DFT results

Crystal	Space group	Method	Result
CaAgGe (calcium silver germanide)	P63/mmc, no. 194	PET-OMat-S (machine-learned potential)	unit cell volume (Z = 2) 133.5 Å³; volume per atom 22.24 Å³
Ni	Fm-3m	PBEsol	volume of the unit cell (4 atoms) 41.79 Å³; volume per atom 10.45 Å³